Crystal  Symmetry  Functional  Number of electrons per f.u. not assigned to any atom
tetragonal AlY$_4$Zn  P4/mmm  DFT (r2SCAN)  0.26
monoclinic CLa$_6$N$_2$O$_2$  C2/m  DFT (r2SCAN)  0.14
K8PuO6  R-3  r2SCAN+rVV10  0.62
orthorhombic Ge$_4$La$_3$Sr$_3$  Amm2  DFT (r2SCAN)  0.27
Y5Pd2Sb  I4/mcm  DFT (r2SCAN)  0.26
tetragonal Y$_8$Zn  I4/mmm  DFT (r2SCAN)  0.77
monoclinic Al$_3$CaMg$_9$  C2/m  DFT (r2SCAN)  0.54
La2Mg6In3  P-62m  DFT (r2SCAN)  0.59